Q: What does HSE03 give for neutral Ag_Al (next to 3 Ir) in IrAg2CuAl4 [P3m1, trigonal] (32-atom cell)?
A: The density of states within about 0.4 eV of the Fermi level is 0.232 states/eV per atom.

Task: estimate the DFT-PBEsol result for SrLaVO4 [Cmmm, orthorhombic].
Answer: density of states within about 0.4 eV of the Fermi level 0.348 states/eV per atom, spin polarisation near the Fermi level 54.39 %, highest zone-centre vibration of the computed cell 661.8 cm⁻¹, largest spin moment on one atom 1.355 μB and energy relative to the I4mm order 4.724 meV/atom

Task: estimate the r²SCAN+SOC result for a neutral Si vacancy in Y6Si2PTe3 [C2/m] (36-atom cell).
Answer: density of states within about 0.4 eV of the Fermi level 0.310 states/eV per atom

Q: What does DFT-HSE06 give for Sn_Bi in NiPtBi2O8 [P2/m, monoclinic] (1 in 4)?
A: The density of states within about 0.4 eV of the Fermi level is 0.085 states/eV per atom, the spin polarisation near the Fermi level is 60.54 %, the net spin moment of the cell is 3 μB and the largest spin moment on one atom is 1.462 μB.

Q: What does optB88-vdW give for HfZr7Si8 [Cm, monoclinic]?
A: The density of states within about 0.4 eV of the Fermi level is 0.316 states/eV per atom.

Q: What does SOGGA give for LaYNb4Ru6 [I4/mmm]?
A: The density of states within about 0.4 eV of the Fermi level is 0.739 states/eV per atom and the energy of mixing from YNb2Ru3 and LaNb2Ru3 in the P4/mmm structure is 16.47 meV/atom.

Task: estimate the vdW-DF2 result for V15Ru [Pm-3m, cubic].
Answer: density of states within about 0.4 eV of the Fermi level 1.490 states/eV per atom

Task: estimate the HSE06+D3(BJ) result for HfVPt2Se8 [P2/m, monoclinic] (no spin).
Answer: density of states within about 0.4 eV of the Fermi level 0.200 states/eV per atom

Q: What does HSE03 give for neutral Pd_Ag in La2Pd3AgP4 [P-4m2, tetragonal] (40-atom cell)?
A: The density of states within about 0.4 eV of the Fermi level is 0.273 states/eV per atom.

Task: estimate the DFT (LDA) result for a neutral Zn-on-Ga antisite in TiAuZnGa [Pmmm] (32-atom cell).
Answer: density of states within about 0.4 eV of the Fermi level 0.647 states/eV per atom

Q: What does DFT-PBEsol give for Mn_Cu (site 2 of 2) in Ag5Cu3 [Pmm2, orthorhombic] (1 in 12)?
A: The density of states within about 0.4 eV of the Fermi level is 0.309 states/eV per atom, the spin polarisation near the Fermi level is -10.67 %, the net spin moment of the cell is 3.869 μB and the largest spin moment on one atom is 3.825 μB.

Q: What does DFT-PBEsol give for Fe7Ni9 [I4/mmm, tetragonal] (remark: not the ground state; doubtful: it relaxed to a cell whose proportions differ from the given one's by over 8%)?
A: The density of states within about 0.4 eV of the Fermi level is 1.405 states/eV per atom, the spin polarisation near the Fermi level is -16.62 % and the largest spin moment on one atom is 2.469 μB.

Task: estimate the DFT-PBEsol result for Ge_C in disilicon carbide [I41/amd, tetragonal] (1 in 10).
Answer: density of states within about 0.4 eV of the Fermi level 0.176 states/eV per atom

Task: estimate the DFT-r2SCAN result for Zr_Y in YPtSi [Pnma, orthorhombic] (1 in 8).
Answer: density of states within about 0.4 eV of the Fermi level 0.364 states/eV per atom

Q: What does DFT-PBEsol give for PtNi3Zn4 [Pmmm, orthorhombic]?
A: The density of states within about 0.4 eV of the Fermi level is 0.349 states/eV per atom.

Q: What does DFT-PBEsol give for Ta2VCu [P42/mmc, tetragonal]?
A: The density of states within about 0.4 eV of the Fermi level is 1.190 states/eV per atom, the spin polarisation near the Fermi level is 4.92 %, the highest zone-centre vibration of the computed cell is 258.5 cm⁻¹ and the largest spin moment on one atom is 0.410 μB.

Q: What does DFT (LDA) give for Ge_Si in Y4SiAsS2 [P2/m, monoclinic] (1 in 4) (remark: doubtful)?
A: The density of states within about 0.4 eV of the Fermi level is 0.237 states/eV per atom.

Q: What does r²SCAN+D3(BJ) give for RuCd2 [I4/mcm, tetragonal]?
A: The density of states within about 0.4 eV of the Fermi level is 0.589 states/eV per atom.

Q: What does DFT-r2SCAN give for ScMnRh2 [P4/mmm]?
A: The density of states within about 0.4 eV of the Fermi level is 0.454 states/eV per atom, the spin polarisation near the Fermi level is 29.22 % and the largest spin moment on one atom is 4.035 μB.

Task: estimate the DFT-PBEsol result for TaNb3Mn2Ru6 [I4mm].
Answer: density of states within about 0.4 eV of the Fermi level 0.736 states/eV per atom, spin polarisation near the Fermi level 13.59 %, largest spin moment on one atom 3.529 μB and energy of mixing from Ta2MnRu3 and Nb2MnRu3 in the P4/mmm structure -0.101 meV/atom

Task: estimate the OFR2 result for neutral V_Ta in CaTaPd6 [P4/mmm, tetragonal] (32-atom cell) (remark: doubtful).
Answer: density of states within about 0.4 eV of the Fermi level 0.712 states/eV per atom

Q: What does DFT-HSE06 give for a neutral Ga interstitial in Ca2Ir4Ga3Sn [P-4m2] (30-atom cell)?
A: The density of states within about 0.4 eV of the Fermi level is 0.306 states/eV per atom.

Q: What does r²SCAN+rVV10+SOC give for neutral H_i in Ba2TiNbO6 [Fm-3m, cubic] (30-atom cell)?
A: The density of states within about 0.4 eV of the Fermi level is 0.252 states/eV per atom.

Q: What does DFT-r2SCAN give for Mn_Co in Ti2MoCo [P4/mmm, tetragonal] (1 in 8)?
A: The density of states within about 0.4 eV of the Fermi level is 0.825 states/eV per atom, the spin polarisation near the Fermi level is 3.72 %, the net spin moment of the cell is 4.438 μB and the largest spin moment on one atom is 3.364 μB.

Q: What does DFT-PBEsol give for TaNbCo8Cu2 [P-4m2] (2 + 2 superlattice)?
A: The density of states within about 0.4 eV of the Fermi level is 1.264 states/eV per atom, the spin polarisation near the Fermi level is -42.23 % and the largest spin moment on one atom is 0.676 μB.

Task: estimate the N12 result for Fe5PtNi6 [Cmmm, orthorhombic].
Answer: density of states within about 0.4 eV of the Fermi level 0.923 states/eV per atom, spin polarisation near the Fermi level -45.39 % and largest spin moment on one atom 2.609 μB

Task: estimate the DFT-r2SCAN result for neutral V_Hf in HfPd5Zn [P4/mmm, tetragonal] (28-atom cell).
Answer: density of states within about 0.4 eV of the Fermi level 0.649 states/eV per atom

Q: What does DFT-r2SCAN give for VRh [P2/m, monoclinic]?
A: The density of states within about 0.4 eV of the Fermi level is 0.755 states/eV per atom.

Task: estimate the r²SCAN+SOC result for cobalt monosilicide [R-3m, rhombohedral].
Answer: density of states within about 0.4 eV of the Fermi level 0.497 states/eV per atom, largest spin moment on one atom 0.914 μB and largest orbital moment on one atom, in size 0.017 μB

Task: estimate the DFT-HSE06 result for neutral V_In in Ba2InGa3 [Fmmm, orthorhombic] (24-atom cell).
Answer: density of states within about 0.4 eV of the Fermi level 0.463 states/eV per atom

Q: What does DFT-PBEsol give for MnCr6Ga6 [Immm, orthorhombic]?
A: The density of states within about 0.4 eV of the Fermi level is 0.752 states/eV per atom, the spin polarisation near the Fermi level is 12.65 % and the largest spin moment on one atom is 3.359 μB.

Task: estimate the DFT-PBEsol result for Hf2Zr2C2SeS [P-6m2, hexagonal] (P-6m2 order with 32% unlike pairs).
Answer: density of states within about 0.4 eV of the Fermi level 0.199 states/eV per atom